Crystal & Space group & Case & Method & Remark & Result \\
\hline
Rb2LaAtO6 & R-3m, no. 166 & - & r²SCAN & - & theoretical minimum vertical gap between the valence and conduction bands 1.44 eV; theoretical band gap in the presence of spin-orbit coupling 1.48 eV; theoretical minimum direct band gap with spin-orbit coupling 1.48 eV \\
NaGe3P3 & Pmc21 & on the r2SCAN structure & G₀W₀@HSE06 & - & theoretical minimum vertical gap between the valence and conduction bands 2.42 eV \\
Ge2SiO6 & P42/mnm, no. 136 & - & HSE & - & theoretical minimum vertical gap between the valence and conduction bands 4.82 eV; theoretical band gap in the presence of spin-orbit coupling 4.82 eV; calculated density 5.68 g/cm3; E_compound − E_competing phases 74 meV atom⁻¹ \\
C15H12F2O2 & P-1, no. 2 & - & HSE & - & theoretical minimum vertical gap between the valence and conduction bands 4.06 eV; theoretical band gap in the presence of spin-orbit coupling 4.06 eV \\
Fr2Zn3F8 & C2/m, no. 12 & - & HSE & - & theoretical minimum vertical gap between the valence and conduction bands 6.39 eV; theoretical band gap in the presence of spin-orbit coupling 6.18 eV; theoretical minimum direct band gap with spin-orbit coupling 6.34 eV \\
Rb2IrCl2F4 & C2/m & - & HSE & - & theoretical minimum vertical gap between the valence and conduction bands 2.22 eV \\
KNOF2 & Pnma, no. 62 & - & r²SCAN & - & theoretical minimum vertical gap between the valence and conduction bands 3.80 eV \\
Zn4O3S & I-42m, no. 121 & - & HSE & - & theoretical minimum vertical gap between the valence and conduction bands 2.35 eV; theoretical band gap in the presence of spin-orbit coupling 2.34 eV \\
Cs3CmSb2O6 & P-3m1, no. 164 & - & HSE & - & theoretical minimum vertical gap between the valence and conduction bands 3.72 eV; theoretical band gap in the presence of spin-orbit coupling 3.30 eV \\
Zr2N2Se & P63/mmc, no. 194 & - & HSE & - & theoretical minimum vertical gap between the valence and conduction bands 2.48 eV; theoretical band gap in the presence of spin-orbit coupling 1.11 eV; calculated density 6.35 g/cm3; E_compound − E_competing phases -154 meV atom⁻¹ \\
CsCuInP6O18 & P-1, no. 2 & - & HSE & - & theoretical minimum vertical gap between the valence and conduction bands 4.53 eV \\
Cu2CoF8 & P-1, no. 2 & - & HSE & - & theoretical minimum vertical gap between the valence and conduction bands 0.77 eV \\
BiCuGe2S6 & C2/c, no. 15 & - & r²SCAN & - & theoretical minimum vertical gap between the valence and conduction bands 1.34 eV; theoretical band gap in the presence of spin-orbit coupling 0.83 eV \\
RbCuPuCl5 & C2/c, no. 15 & - & HSE & - & theoretical minimum vertical gap between the valence and conduction bands 2.89 eV \\
NbBr5 & P-1, no. 2 & - & BLYP & it relaxed far from the starting structure & theoretical minimum vertical gap between the valence and conduction bands 1.64 eV \\
RbLiPbF6 & P-31c, no. 163 & - & HSE & - & theoretical minimum vertical gap between the valence and conduction bands 5.71 eV; theoretical band gap in the presence of spin-orbit coupling 5.71 eV; theoretical minimum direct band gap with spin-orbit coupling 5.72 eV \\